DFT results

According to r²SCAN, Al1 Ge5 Mn6 Sc1 (No. 187) has an elastic shear modulus of 82.8 GPa, a modulus of elasticity in tension of 195 GPa, a Poisson coefficient of 0.18, a theoretical density of 6.68 g/cm3, a bulk modulus (K) of 100 GPa and a Ranganathan–Ostoja-Starzewski anisotropy index of 0.06. According to r2SCAN+rVV10, Cl6 In3 K1 Tl2 (No. 12) has an indium 5s band centre (filled states only, valence band top at zero) of -2.27 eV, a number of 5p electrons per indium atom in filled states of 0.8, a number of 3p electrons per chlorine atom in filled states of 5.5 and a chlorine 3p band centre (filled states only, valence band top at zero) of -2.77 eV. According to DFT-LDA, Be2 S1 Se1 (No. 122) has an E$_f$ of -1.01 eV per atom. According to r²SCAN, PdPtF6 (P21/c) has an effective density of states for holes at T = 300 K of 8.3e+19 per cm³, a ΔE to next VB (same spin) of 0.00 eV and an energy distance to the opposite-spin VBM of 0.18 eV. According to r2SCAN+rVV10, hexagonal MoN (10-10) on tetragonal AgIn$_5$Se$_8$ (001) (remark: this method failed a lab check: work of separation) has a work of separation of 0.97 J m⁻². According to r2SCAN+D3(BJ), a sheet of TiSn4Se10 (C2/m) (1 layer) has a surface EA of 5.70 eV. According to r2SCAN+U+rVV10, Ag5 Br8 Cr1 (No. 65) has a number of 4d electrons per silver atom in filled states of 9.9, a silver 4d band centre (filled states only, valence band top at zero) of -2.69 eV, a number of 3d electrons per chromium atom in filled states of 4.5, a chromium 3d band centre (filled states only, valence band top at zero) of -3.51 eV, a number of 4p electrons per bromine atom in filled states of 5.5 and a bromine 4p band centre (filled states only, valence band top at zero) of -3.25 eV. At the rVV10 level, a two-dimensional structure of F2 Ni1 S6 (No. 12) (2 monolayers) (remark: not the ground state) shows a cleavage energy of 0.46 J m⁻². According to r2SCAN+rVV10 and r2SCAN, Au2 S3 Sn1 (No. 36) has a maximum thickness-shear electromechanical coupling coefficient k² of 1.8 %, a maximum effective transverse piezoelectric coefficient e$_{31}$,f of 0.19 C m⁻² and a largest energy harvesting figure of merit e$_{31}$,f²/ε of 0.45 GPa. At the r²SCAN level, the 99Ru nuclear gamma resonance (NGR) spectrum of Eu1 La1 Ru4 Si4 (No. 123) shows an isomer shift at Ru nuclei with respect to a metallic Ru absorber of -0.30 mm/s, a Ru Mössbauer quadrupole coupling constant e²qQ of 0.53 mm/s, an electric field gradient (EFG) V$_{zz}$ at ruthenium nuclei of 6.83 ×10²¹ V/m² and an EFG asymmetry parameter η at the Ru site of 0.07. At the GGA-PBEsol level, As1 Ca2 Mg1 P1 (No. 36) (+1.6% equibiaxial strain in (010)) shows an ε(0) of 16.5. At the GGA-PBEsol level, In4NSb3 (P3m1) (remark: doubtful: the cell is unstable against strain in DFT) shows an elastic modulus C$_{11}$ of 48.64 GPa, an elastic modulus C$_{12}$ of 49.22 GPa, an elastic modulus C$_{13}$ of 35.21 GPa, an elastic modulus C$_{33}$ of 94.76 GPa and an elastic modulus C$_{44}$ of 15.56 GPa.